Y3Mn2C6 (#176) was studied in r2SCAN, where its plasma frequency equals 2.34 eV, its rms Fermi velocity equals 3.73 ×10⁵ m/s, its resistivity times mean free path equals 35.5 ×10⁻¹⁶ Ω m², its lowest plasma frequency equals 2.23 eV, its highest plasma frequency equals 2.39 eV and its resistivity times mean free path along best axis equals 34.9 ×10⁻¹⁶ Ω m².
In3GaP3Sb (Amm2) was studied in r2SCAN+rVV10+SOC, where its volume equals 26 Å³ per atom.
Within r2SCAN with HSE06 band edges, N vacancy in alpha-NaFeO2-type SrHfN2 (R-3m) (in the growth that favours it most) (remark: further charges may be stable) is found to have a formation energy with Fermi level in mid gap of -0.79 eV.
Within vdW-DF-C09, Ir4CuAuZn6 (#12) is found to have a density of states within about 0.4 eV of the Fermi level of 0.256 states/eV per atom and an energy of mixing from Ir2AuZn3 and Ir2CuZn3 in the Cmmm structure of 5.287 meV/atom.